Calculated properties

At the HSE06 with spin–orbit coupling level, holes in SrYAgSe2S [Cmcm] shows a maximum PF/τ at 600 K with a Seebeck coefficient of at least 100 μV/K in magnitude of 17 ×10¹⁰ W/(m K² s).
According to r²SCAN, Zn2BeO3 [P63mc] has a formation energy from the elements of -2.04 eV/atom.
According to r²SCAN, chalcopyrite CdSiAs2 has an elastic shear modulus of 35 GPa and an E of 89 GPa.
According to rVV10, a sheet of Bi4Sb2S2Te7 [P1] (2 layers) has a cleavage energy of 0.42 J/m2.
According to r²SCAN, CaAu4Ge2 [C2/m] has a second-order elastic constant C11 of 121 GPa, a second-order elastic constant C12 of 86.4 GPa, a second-order elastic constant C13 of 78.7 GPa, a second-order elastic constant C22 of 113 GPa, a second-order elastic constant C23 of 57.9 GPa and a second-order elastic constant C33 of 112 GPa.
According to GGA-PBEsol, Ti3Pd2PtGe2Si [Amm2] (uniaxial ε_[001] = +3%, ε_⊥ = 0) has a N(E) within ~0.2 eV of E_F of 0.543 states/eV per atom, a total energy per atom referenced to zero strain of 11.16 meV atom⁻¹ and a uniaxial stress (tension positive) of 7.787 GPa.
At the r2SCAN+rVV10 level, Ga2BiAs [I-42d] shows an elastic shear modulus of 34.8 GPa, an E of 86.9 GPa, a Poisson's ratio of 0.25, a density of 6.60 g cm⁻³, a K of 57.3 GPa and an elastic anisotropy index Aᵁ of 0.48.
According to HSE, Na2S2O7 [P-1] has a computed E_g of 7.39 eV.
At the optB88-vdW level, Zr2V2C3N [R-3m] (remark: doubtful: it includes the strain energy of another functional's geometry) shows a formation energy from the elements of -0.96 eV/atom.
According to HSE, Ba2GaWO6 [R-3m] has a magnitude of the largest W magnetic moment within atomic spheres of 0.45 μ_B.
According to r2SCAN+rVV10, Cu2CdGeTe2Se2 [Fmm2] has a total DOS at the Fermi energy calculated with SOC of 0.008 per eV per atom.
According to N12, Ir4PtAl5 [P4/mmm] has an atomic volume of 13.6 Å3/atom.
According to r²SCAN, PdAlF5 [C2/c] has a density of 4.44 g cm⁻³, a decomposition energy ΔE_d (compound minus competing phases) of 47 meV atom⁻¹ and a cohesive energy (E_coh) of 4.50 eV/atom.
At the r²SCAN level, the (10-12) surface of BiFeIrO6 [P-31c] (top layer O, then O, O and O) shows a vacuum work function of 6.15 eV.
According to r2SCAN+U, CeNiV2O8 [P-3m1] has an effective density of states in the valence band at 300 K of 1.7e+20 cm⁻³, a separation of the two highest valence bands in the VBM spin channel of 0.00 eV and a magnitude of the VBM offset between spin channels of 0.39 eV.
According to HSE, CePuO4 [R-3m] has a computed minimum vertical gap between the valence and conduction bands of 2.88 eV.
At the r²SCAN level, TiTc2Sb [Fm-3m] (temperature: 300) (remark: without scattering by electrons; metallic, and in good metals electrons carry most of the heat; the lattice part leaves out scattering by electrons, so may be too high) shows a r2SCAN Boltzmann-transport lattice thermal conductivity κ_l along the best-conducting direction at 300 K of 24.33 W/mK, a Tr(κ_L)/3 of the isotopically pure material at 300 K (BTE, r2SCAN functional) of 25.01 W/mK, a κ_ph,a (300 K, r2SCAN BTE) of 24.33 W/mK, a component of the lattice thermal conductivity tensor along b at 300 K (DFT-r2SCAN, BTE) of 24.33 W/mK and a κ_L,c(300 K) from DFT (r2SCAN) + phonon BTE of 24.33 W/mK.
At the PBEsol+SOC level, a Ta-for-Mg substitution (Ta_Mg) in MgSiO3 perovskite (1 out of 8) (remark: doubtful: the moment doesn't fit the electron count, so bands are partly filled on this k-mesh) shows a total spin magnetic moment of the cell of 1.527 μ_B, a maximum atom-resolved spin moment of 1.039 μ_B and a maximum absolute local orbital moment of 0.251 μ_B.
According to r²SCAN, Fr2Na3I5 [C2/m] (remark: doubtful) has an orientationally averaged effective hole mass (harmonic average) of 1.141 m₀.
At the HSE level, Cs3Hg2CdCl9 [P-3m1] shows a computed E_g of 1.27 eV.
At the r2SCAN+rVV10 level, C11H8FeN4O7 [P-1] shows a depth of the other spin channel's band edge below the valence band maximum of 1.01 eV and an opposite-spin CBM relative to the overall CBM of 0.14 eV.
According to r²SCAN, V2O5 [P-1] has a hole mass m_h at 15° off the b-axis of 1.9 m₀, an effective hole mass along a direction 25° from the a axis of 5.3 m₀ and a hole effective mass at 20° from the c* axis of 20 m₀.
According to r²SCAN, NiGaAl [Pnma] has a bare plasma frequency ω_pl of 5.61 eV, a √⟨v_F²⟩ of 7.22 ×10⁵ m/s, an electrical resistivity times electron MFP of 11.7 ×10⁻¹⁶ Ω m², an ω_p,min of 4.98 eV, a highest plasma frequency ω_p in any direction of 6.02 eV and a ρλ product along the best axis of 10.0 ×10⁻¹⁶ Ω m².
At the r²SCAN level, Sc3Zr2 [C2/c] shows a DOS at E_F of 1.40 per eV per atom.
At the r2SCAN with HSE06 band edges level, a F-for-O substitution (F_O) in CaBi2Ta2O9 [Cmc21] (under growth conditions most conducive to the defect, on the 4a site at (0, 0.33, 0.43)) (remark: further charges may be stable) shows a defect formation enthalpy with the Fermi energy at midgap of -0.22 eV.
At the r²SCAN level, a Cl–vacancy defect pair (Cl_S–V_Mo) in 2H-MoS2 [P63/mmc] shows a binding energy of the complex (Cl_S (q = +1) + V_Mo (q = -1) ⇌ (Cl_S–V_Mo) (q = 0), > 0 is attractive) of 1.63 eV, a binding energy of the complex (Cl_S (q = +1) + V_Mo (q = -2) ⇌ (Cl_S–V_Mo) (q = -1), > 0 is attractive) of 2.04 eV and a binding energy of the complex (Cl_S (q = 0) + V_Mo (q = -2) ⇌ (Cl_S–V_Mo) (q = -2), > 0 is attractive) of 2.15 eV.
According to r²SCAN, γ-LiBO2 (at a temperature of 300 K) has a phonon thermal conductivity along the a axis of 35 W/mK, a κ_L,b of 35 W/mK and a c-axis phonon thermal conductivity k_ph of 38 W/mK.
According to r2SCAN with HSE06 band edges, a H interstitial (H_i) in AlV3O9 [C2/c] (growth conditions most conducive to defect formation) has a defect formation enthalpy with the Fermi energy at midgap of -0.15 eV.
According to r²SCAN, HoErY2N4 [P2/m] (remark: 4f levels left out) has a hull distance of 3 meV atom⁻¹ and a density of 8.16 g cm⁻³.
At the r²SCAN level, the (11-20) surface of Ce2N2Se [P-3m1] (7.8 Å thick) shows an E_vac − E_CBM of 3.15 eV.
According to r²SCAN, LaNi2GeP [I4mm] has a shortest Ni–P bond length of 2.29 Å, a shortest Ni–Ge bond length of 2.37 Å and a shortest La–Ni bond length of 3.13 Å.
At the r²SCAN level, Sr3Ni7N4 [Immm] shows a magnetic moment of 0.00 μB/atom.